Simulation summary

Task: estimate the DFT (r2SCAN) result for SrGe3S4 (Pm).
Answer: single-crystal elastic constant C46 -0.3 GPa

Q: What does DFT (r2SCAN) give for Y6CO2N3 (C2/m)?
A: The single-crystal elastic constant C11 is 313 GPa, the single-crystal elastic constant C12 is 80.7 GPa, the single-crystal elastic constant C13 is 81.1 GPa, the single-crystal elastic constant C22 is 315 GPa, the single-crystal elastic constant C23 is 82.1 GPa and the single-crystal elastic constant C33 is 315 GPa.

Task: estimate the r2SCAN+rVV10 result for Ba2GaSiP (P21/m).
Answer: single-crystal elastic constant C44 23.3 GPa, single-crystal elastic constant C55 12.9 GPa, single-crystal elastic constant C66 14.3 GPa, single-crystal elastic constant C15 -4.5 GPa, single-crystal elastic constant C25 -2.2 GPa and single-crystal elastic constant C35 5.6 GPa

Q: What does DFT (r2SCAN) give for Sc4As2PSe (P2/m)?
A: The single-crystal elastic constant C44 is 76.7 GPa, the single-crystal elastic constant C55 is 77.1 GPa, the single-crystal elastic constant C66 is 65.3 GPa, the single-crystal elastic constant C15 is -17.8 GPa, the single-crystal elastic constant C25 is 17.3 GPa and the single-crystal elastic constant C35 is -0.2 GPa.

Q: What does DFT (r2SCAN) give for hexagonal YPdAl (P-62m)?
A: The single-crystal elastic constant C11 is 130 GPa, the single-crystal elastic constant C12 is 62.5 GPa, the single-crystal elastic constant C13 is 104 GPa, the single-crystal elastic constant C33 is 109 GPa and the single-crystal elastic constant C44 is 48.1 GPa.

Task: estimate the r2SCAN+rVV10 result for silver(II) triflate (P-1).
Answer: single-crystal elastic constant C45 2.1 GPa, single-crystal elastic constant C46 -2.1 GPa and single-crystal elastic constant C56 -0.8 GPa

Q: What does DFT (r2SCAN) give for La5Al (C2/m)?
A: The single-crystal elastic constant C46 is -3.2 GPa.

Q: What does DFT (r2SCAN) give for Y3MgN (Cmmm)?
A: The single-crystal elastic constant C44 is 60.1 GPa, the single-crystal elastic constant C55 is 59.7 GPa and the single-crystal elastic constant C66 is 28.2 GPa.

Q: What does DFT (r2SCAN) give for YMn2GeN (Cmcm)?
A: The single-crystal elastic constant C44 is 80.9 GPa, the single-crystal elastic constant C55 is 75.3 GPa and the single-crystal elastic constant C66 is 67.1 GPa.

Q: What does r2SCAN+U give for Mg6FeVO8 (Cmmm)?
A: The single-crystal elastic constant C11 is 344 GPa, the single-crystal elastic constant C12 is 77.7 GPa, the single-crystal elastic constant C13 is 93.0 GPa, the single-crystal elastic constant C22 is 348 GPa, the single-crystal elastic constant C23 is 94.6 GPa and the single-crystal elastic constant C33 is 316 GPa.

Task: estimate the DFT (r2SCAN) result for Ca2RhPdSn4 (Amm2).
Answer: single-crystal elastic constant C44 28.7 GPa, single-crystal elastic constant C55 31.2 GPa and single-crystal elastic constant C66 59.6 GPa

Q: What does DFT (r2SCAN) give for Sr2Al3Ge (Pmm2)?
A: The single-crystal elastic constant C44 is 30.0 GPa, the single-crystal elastic constant C55 is 49.5 GPa and the single-crystal elastic constant C66 is 30.2 GPa.